At the r²SCAN+rVV10 level, Sr2RhIrGe2 [No. 72] shows a number of electrons in occupied 4p states per Ge atom of 3.2 and a centre of gravity of the occupied Ge 4p states with respect to the Fermi energy of -3.21 eV.
At the r2SCAN meta-GGA level, Rb3Be2F8 [No. 166] shows a number of electrons in occupied 4p states per Rb atom of 6.0, a centre of gravity of the occupied Rb 4p states with respect to the Fermi energy of -6.38 eV, a number of electrons in occupied 2p states per F atom of 5.6 and a centre of gravity of the occupied F 2p states with respect to the Fermi energy of -1.25 eV.
According to r²SCAN+rVV10, C13H15Cl2NO [No. 4] has a number of electrons in occupied 2p states per N atom of 3.8, a normalized first moment of the occupied N 2p projected density of states about the VBM of -5.27 eV, a number of electrons in occupied 3p states per Cl atom of 5.1 and a normalized first moment of the occupied Cl 3p projected density of states about the VBM of -3.17 eV.
According to r²SCAN+U, CrCl2 [No. 58] has a number of electrons in occupied 3d states per Cr atom of 4.6, a normalized first moment of the occupied Cr 3d projected density of states about the VBM of -1.66 eV, a number of electrons in occupied 3p states per Cl atom of 5.5 and a normalized first moment of the occupied Cl 3p projected density of states about the VBM of -3.67 eV.
At the r²SCAN+U level, Rb5Ce2F12 [No. 12] shows a number of electrons in occupied 4p states per Rb atom of 6.0, a centre of gravity of the occupied Rb 4p states with respect to the Fermi energy of -10.44 eV, a number of electrons in occupied 5d states per Ce atom of 1.1, a centre of gravity of the occupied Ce 5d states with respect to the Fermi energy of -5.09 eV, a number of electrons in occupied 4f states per Ce atom of 0.8 and a centre of gravity of the occupied Ce 4f states with respect to the Fermi energy of -1.83 eV.
According to r²SCAN+rVV10, Rb3UNp2Se6 [No. 12] has a number of electrons in occupied 4p states per Rb atom of 6.0, a normalized first moment of the occupied Rb 4p projected density of states about the VBM of -12.26 eV, a number of electrons in occupied 6d states per U atom of 2.0, a number of electrons in occupied 5f states per U atom of 3.1, a normalized first moment of the occupied U 5f projected density of states about the VBM of -0.46 eV and a number of electrons in occupied 6d states per Np atom of 1.9.
According to r2SCAN meta-GGA, CaBe(PO4)F [P21/c] has a number of electrons in occupied 3p states per P atom of 1.1, a normalized first moment of the occupied P 3p projected density of states about the VBM of -4.93 eV, a number of electrons in occupied 2p states per O atom of 5.1, a normalized first moment of the occupied O 2p projected density of states about the VBM of -2.53 eV, a number of electrons in occupied 2p states per F atom of 5.7 and a normalized first moment of the occupied F 2p projected density of states about the VBM of -3.27 eV.
According to r2SCAN meta-GGA, ScRuIrGa [Pmmm] has a number of electrons in occupied 4s states per Ga atom of 1.1, a centre of gravity of the occupied Ga 4s states with respect to the Fermi energy of -7.35 eV, a number of electrons in occupied 4p states per Ga atom of 2.3 and a centre of gravity of the occupied Ga 4p states with respect to the Fermi energy of -3.48 eV.
According to r2SCAN meta-GGA, SrAu2Sn3 [No. 12] has a number of electrons in occupied 5d states per Au atom of 9.6, a centre of gravity of the occupied Au 5d states with respect to the Fermi energy of -5.02 eV, a number of electrons in occupied 5s states per Sn atom of 1.7, a centre of gravity of the occupied Sn 5s states with respect to the Fermi energy of -7.16 eV, a number of electrons in occupied 5p states per Sn atom of 2.8 and a centre of gravity of the occupied Sn 5p states with respect to the Fermi energy of -3.04 eV.
At the r²SCAN+rVV10 level, Sc3SbTe2 [No. 15] shows a number of electrons in occupied 3d states per Sc atom of 1.9, a centre of gravity of the occupied Sc 3d states with respect to the Fermi energy of -2.83 eV, a number of electrons in occupied 5s states per Sb atom of 1.6, a centre of gravity of the occupied Sb 5s states with respect to the Fermi energy of -10.24 eV, a number of electrons in occupied 5p states per Sb atom of 4.1 and a centre of gravity of the occupied Sb 5p states with respect to the Fermi energy of -3.26 eV.
According to r2SCAN meta-GGA, Ba2Y3Si2O8F5 [No. 32] has a number of electrons in occupied 5p states per Ba atom of 5.9, a normalized first moment of the occupied Ba 5p projected density of states about the VBM of -10.11 eV, a number of electrons in occupied 4d states per Y atom of 1.1, a normalized first moment of the occupied Y 4d projected density of states about the VBM of -3.25 eV, a number of electrons in occupied 3p states per Si atom of 0.9 and a normalized first moment of the occupied Si 3p projected density of states about the VBM of -3.52 eV.
According to r2SCAN meta-GGA, LaCu3Zn [No. 107] has a number of electrons in occupied 5d states per La atom of 2.5, a centre of gravity of the occupied La 5d states with respect to the Fermi energy of -2.46 eV, a number of electrons in occupied 4f states per La atom of 0.2, a centre of gravity of the occupied La 4f states with respect to the Fermi energy of -1.83 eV, a number of electrons in occupied 3d states per Cu atom of 9.8 and a centre of gravity of the occupied Cu 3d states with respect to the Fermi energy of -3.08 eV.
According to r²SCAN+rVV10, Sn4AsSe6 [No. 9] has a number of electrons in occupied 4p states per Se atom of 4.4 and a centre of gravity of the occupied Se 4p states with respect to the Fermi energy of -2.92 eV.
According to r2SCAN meta-GGA, Na3USn2S6 [C2/m] has a number of electrons in occupied 6d states per U atom of 2.6, a number of electrons in occupied 5f states per U atom of 2.8, a normalized first moment of the occupied U 5f projected density of states about the VBM of -1.21 eV, a number of electrons in occupied 5s states per Sn atom of 1.9, a normalized first moment of the occupied Sn 5s projected density of states about the VBM of -5.03 eV and a number of electrons in occupied 5p states per Sn atom of 1.6.
According to r2SCAN meta-GGA, LaMg4Ir [No. 51] has a number of electrons in occupied 5d states per La atom of 2.7, a centre of gravity of the occupied La 5d states with respect to the Fermi energy of -1.66 eV, a number of electrons in occupied 4f states per La atom of 0.2, a centre of gravity of the occupied La 4f states with respect to the Fermi energy of -1.63 eV, a number of electrons in occupied 5d states per Ir atom of 8.6 and a centre of gravity of the occupied Ir 5d states with respect to the Fermi energy of -2.51 eV.
According to r2SCAN meta-GGA, FeCo2NiN [No. 123] has a number of electrons in occupied 2p states per N atom of 4.4 and a centre of gravity of the occupied N 2p states with respect to the Fermi energy of -7.18 eV.
At the r2SCAN meta-GGA level, BaIrSn3 [No. 107] shows a number of electrons in occupied 5p states per Ba atom of 6.0, a centre of gravity of the occupied Ba 5p states with respect to the Fermi energy of -13.53 eV, a number of electrons in occupied 5d states per Ir atom of 8.3, a centre of gravity of the occupied Ir 5d states with respect to the Fermi energy of -2.47 eV, a number of electrons in occupied 5s states per Sn atom of 1.5 and a centre of gravity of the occupied Sn 5s states with respect to the Fermi energy of -7.20 eV.
At the r2SCAN meta-GGA level, V12GaAl3 [No. 47] shows a number of electrons in occupied 3p states per Al atom of 2.6 and a centre of gravity of the occupied Al 3p states with respect to the Fermi energy of -2.63 eV.
According to r2SCAN meta-GGA, WTcIr2 [No. 63] has a number of electrons in occupied 5d states per W atom of 4.9, a centre of gravity of the occupied W 5d states with respect to the Fermi energy of -3.22 eV, a number of electrons in occupied 4d states per Tc atom of 6.1, a centre of gravity of the occupied Tc 4d states with respect to the Fermi energy of -2.90 eV, a number of electrons in occupied 5d states per Ir atom of 7.8 and a centre of gravity of the occupied Ir 5d states with respect to the Fermi energy of -3.70 eV.
According to r2SCAN meta-GGA, Y6AmO12 [No. 148] has a number of electrons in occupied 2p states per O atom of 4.8 and a normalized first moment of the occupied O 2p projected density of states about the VBM of -1.92 eV.
At the r2SCAN meta-GGA level, GdNiSn [No. 62] shows a number of electrons in occupied 5s states per Sn atom of 1.3, a centre of gravity of the occupied Sn 5s states with respect to the Fermi energy of -7.75 eV, a number of electrons in occupied 5p states per Sn atom of 3.1 and a centre of gravity of the occupied Sn 5p states with respect to the Fermi energy of -2.57 eV.
According to r2SCAN meta-GGA, Pd2InGa [No. 194] has a number of electrons in occupied 4d states per Pd atom of 9.3, a centre of gravity of the occupied Pd 4d states with respect to the Fermi energy of -3.33 eV, a number of electrons in occupied 5s states per In atom of 1.1, a centre of gravity of the occupied In 5s states with respect to the Fermi energy of -5.75 eV, a number of electrons in occupied 5p states per In atom of 1.9 and a centre of gravity of the occupied In 5p states with respect to the Fermi energy of -3.17 eV.
According to r²SCAN+U, CrV2O6 [No. 2] has a number of electrons in occupied 3d states per Cr atom of 4.0, a normalized first moment of the occupied Cr 3d projected density of states about the VBM of -2.84 eV, a number of electrons in occupied 3d states per V atom of 3.0, a normalized first moment of the occupied V 3d projected density of states about the VBM of -4.38 eV, a number of electrons in occupied 2p states per O atom of 4.8 and a normalized first moment of the occupied O 2p projected density of states about the VBM of -4.06 eV.
At the r2SCAN meta-GGA level, VPdPt14 [P4/mmm] shows a number of electrons in occupied 3d states per V atom of 3.7, a centre of gravity of the occupied V 3d states with respect to the Fermi energy of -2.37 eV, a number of electrons in occupied 4d states per Pd atom of 9.2, a centre of gravity of the occupied Pd 4d states with respect to the Fermi energy of -2.97 eV, a number of electrons in occupied 5d states per Pt atom of 8.9 and a centre of gravity of the occupied Pt 5d states with respect to the Fermi energy of -3.47 eV.